Simulation summary

| formula | space group | method | result |
|---|---|---|---|
| Mg<sub>2</sub>SnTa<sub>2</sub>O<sub>8</sub> | C2/c | r2SCAN | mean Mg Bader volume 4.8 Å^3; mean Sn Bader volume 18.7 Å^3; mean Ta Bader volume 9.5 Å^3; mean O Bader volume 14.4 Å^3 |
| ScHfAu<sub>2</sub> | P4/mmm | r2SCAN | color coordinate L* 69; a* coordinate in CIELAB color space 7; b* (CIELAB color) 12; C* 14 |
| BeSe(110)/orthorhombic perovskite BaTiO<sub>3</sub>(100) heterojunction | - | r2SCAN+rVV10 with HSE06 band edges | valence band offset ΔE<sub>v</sub> (positive if lower in the substrate) 1.51 eV; conduction band offset ΔE<sub>c</sub> (positive if lower in the substrate) 1.33 eV |
| SrCaY4S8 | R3m | r2SCAN+rVV10 | Y 4d PDOS per atom integrated over occupied states 1.7; S 3p PDOS per atom integrated over occupied states 5.0; DOS-weighted average of E − E<sub>VBM</sub> over occupied S 3p states -1.36 eV |